[r²SCAN+rVV10] Ho2SbTe [P-6m2] (remark: 4f moments left out): magnetic moment = 0.00 μB per formula unit
[DFT (r2SCAN)] FeRuCu2O8 [I-4] (remark: another spin order may be lower): magnetic moment = 1.19 μB per formula unit
[DFT (r2SCAN)] Y3IrI3 [P21/m]: magnetic moment = 0.00 μB per formula unit
[DFT (r2SCAN)] CoNi3Pd2 [P3m1] (remark: another spin order may be lower): magnetic moment = 4.65 μB per formula unit
[DFT (r2SCAN)] Zr2V17 [R-3m]: magnetic moment = 1.20 μB per formula unit
[DFT (r2SCAN)] VPd8Zn2 [C2/m]: magnetic moment = 0.00 μB per formula unit
[r²SCAN+rVV10] C4H14CuK2N6O8 [P2_1/c]: magnetic moment = 1.00 μB per formula unit
[DFT (r2SCAN)] CsSnAs3O6 [R3]: magnetic moment = 0.00 μB per formula unit
[WC] Rb2NiO2 [I4/mmm] (remark: other calculations of this phase find no net moment): magnetic moment = 2.0 μB per formula unit
[DFT (r2SCAN)] NaAlSi3O8 [P2]: magnetic moment = 0.00 μB per formula unit
[DFT-PBE] SrV2Hg2 [C2/m]: magnetic moment = 0.19 μB per formula unit
[vdW-DF-cx] Hf3Se2 [I4/mmm]: magnetic moment = 0.00 μB per formula unit
[DFT (r2SCAN)] CoNiSi [Pnma] (remark: the magnetic order is undecided): magnetic moment = 1.3 μB per formula unit
[DFT (r2SCAN)] ScUS3 [Cmcm]: magnetic moment = 0.00 μB per formula unit
[r²SCAN+rVV10] Cs4CdP2 [C2/m]: magnetic moment = 0.00 μB per formula unit
[DFT-PBEsol] Zr2TiFe3 [R-3m] (remark: another spin order may be lower): magnetic moment = 2.73 μB per formula unit
[rev-vdW-DF2] Ga2Sb2S [R-3m]: magnetic moment = 0.00 μB per formula unit
[r²SCAN+rVV10] Ti3Zn2O [P4_132] (remark: the magnetic order is undecided): magnetic moment = 1.47 μB per formula unit
[DFT-PBE] MnFeAl2 [P4/mmm] (remark: other calculations of this phase find no net moment): magnetic moment = 2.50 μB per formula unit
[DFT (r2SCAN)] Lu2Ta5V3Fe20 [I-4m2]: magnetic moment = 35.99 μB per formula unit
[WC] FeRhPt4 [Amm2] (remark: another spin order may be lower): magnetic moment = 4.67 μB per formula unit
[hybrid DFT (HSE06)] HgInAlSiAs4 [I-4]: magnetic moment = 0.00 μB per formula unit
[vdW-DF-cx] ScSI [Pmmn]: magnetic moment = 0.00 μB per formula unit
[rev-vdW-DF2] AcAlO3 [Pm-3m]: magnetic moment = 0.00 μB per formula unit
[r²SCANh] CuHg2GaS4 [Pmn2_1]: magnetic moment = 0.00 μB per formula unit
[DFT (r2SCAN)] ZnWSiN4 [P2_1]: magnetic moment = 0.00 μB per formula unit
[DFT (r2SCAN)] Ga2GeO5 [P2/m]: magnetic moment = 0.00 μB per formula unit
[DFT (r2SCAN)] Na7Sr8Mg9 [R-3m]: magnetic moment = 0.00 μB per formula unit
[DFT (r2SCAN)] CsNa7Mn2O6 [C2/m]: magnetic moment = 0.00 μB per formula unit
[r²SCAN+U] Sr3Ni2O5 [Immm]: magnetic moment = 0.00 μB per formula unit
[DFT (r2SCAN)] Zr4CoAg3 [P4/mmm] (remark: another spin order may be lower): magnetic moment = 1.38 μB per formula unit
[rev-vdW-DF2] COS [R3m]: magnetic moment = 0.00 μB per formula unit